Simulation summary

Formula; Symmetry; Theory; Result
BInN2; P-4m2; r2SCAN; "conventional cell volume 40.11 Å³; number of atoms in the cell 4"
BaHo2O5Pd; P4/mbm; r2SCAN; "cell volume V 245.3 Å³; number of formula units Z 2"
Al2BiO6Sc; R3; WC; "cell volume (hexagonal axes, Z = 3) 313.4 Å³; volume per atom 10.45 Å³"
Li2O4Rb2Th; C2/m; r2SCAN+D3(BJ)-ATM; "unit cell volume 286.0 Å³; number of atoms in the cell 18; volume per atom 15.89 Å³"